{"compound": "rhombohedral LaCuO3(01-12)/tetragonal Ba2OTe(001)", "method": "r²SCAN+rVV10", "remark": "this method failed a lab check: work of separation", "work of separation (WoS) [J m⁻²]": 1.56}
{"compound": "NiH10P4O16", "space_group": "P-1, No. 2", "method": "r²SCAN+U+rVV10", "volume [Å³/atom]": 9.2}